DFT results

crystal, symmetry, method, result
yttrium oxyfluoride (YOF), "P2_1/c, monoclinic", r²SCAN, average atomic basin volume of yttrium from Bader analysis 12.5 Å³; average atomic basin volume of oxygen from Bader analysis 14.9 Å³; average atomic basin volume of fluorine from Bader analysis 15.2 Å³
Hf-Ti-Ir-In compound Hf2TiIr2In3, "Amm2, orthorhombic", r²SCAN, average atomic basin volume of hafnium from Bader analysis 13.9 Å³; average atomic basin volume of titanium from Bader analysis 10.8 Å³; average atomic basin volume of iridium from Bader analysis 23.8 Å³; average atomic basin volume of indium from Bader analysis 22.1 Å³
Sr-Pd compound Sr3Pd2, "R-3, rhombohedral", r²SCAN, average atomic basin volume of strontium from Bader analysis 24.4 Å³; average atomic basin volume of palladium from Bader analysis 40.5 Å³
bismuth zinc oxide (Bi2ZnO4), "C2/m, monoclinic", r2SCAN+rVV10, average atomic basin volume of bismuth from Bader analysis 19.7 Å³; average atomic basin volume of zinc from Bader analysis 9.2 Å³; average atomic basin volume of oxygen from Bader analysis 13.7 Å³
copper titanium selenide (Cu2TiSe3), "C2/m, monoclinic", r²SCAN, average atomic basin volume of copper from Bader analysis 13.5 Å³; average atomic basin volume of titanium from Bader analysis 10.0 Å³; average atomic basin volume of selenium from Bader analysis 26.8 Å³
C36H42O2, P-1, r2SCAN+rVV10, average atomic basin volume of carbon from Bader analysis 9.0 Å³; average atomic basin volume of hydrogen from Bader analysis 6.6 Å³; average atomic basin volume of oxygen from Bader analysis 14.3 Å³
Sc3Zr3MnAs2, P-62m, r²SCAN, average atomic basin volume of scandium from Bader analysis 12.1 Å³; average atomic basin volume of zirconium from Bader analysis 20.1 Å³; average atomic basin volume of manganese from Bader analysis 26.2 Å³; average atomic basin volume of arsenic from Bader analysis 27.5 Å³
K2BiWO4(PO4), "Ibca, orthorhombic", r²SCAN, average atomic basin volume of potassium from Bader analysis 20.9 Å³; average atomic basin volume of bismuth from Bader analysis 16.1 Å³; average atomic basin volume of tungsten from Bader analysis 12.1 Å³; average atomic basin volume of phosphorus from Bader analysis 2.8 Å³; average atomic basin volume of oxygen from Bader analysis 17.7 Å³
Ba3TeSe2, "P-3m1, trigonal", r2SCAN+rVV10, average atomic basin volume of barium from Bader analysis 29.0 Å³; average atomic basin volume of tellurium from Bader analysis 53.6 Å³; average atomic basin volume of selenium from Bader analysis 44.7 Å³
Cu2GaSbS4, "Pmn2_1, orthorhombic", r²SCAN, average atomic basin volume of copper from Bader analysis 14.0 Å³; average atomic basin volume of gallium from Bader analysis 12.7 Å³; average atomic basin volume of antimony from Bader analysis 25.1 Å³; average atomic basin volume of sulfur from Bader analysis 25.1 Å³
francium cerium telluride (FrCeTe2), "R-3m, rhombohedral", r2SCAN+rVV10, average atomic basin volume of francium from Bader analysis 45.7 Å³; average atomic basin volume of cerium from Bader analysis 23.3 Å³; average atomic basin volume of tellurium from Bader analysis 51.5 Å³
La-Co-Zn compound La7Co2Zn2, "Cmmm, orthorhombic", r²SCAN, average atomic basin volume of lanthanum from Bader analysis 28.9 Å³; average atomic basin volume of cobalt from Bader analysis 25.3 Å³; average atomic basin volume of zinc from Bader analysis 32.6 Å³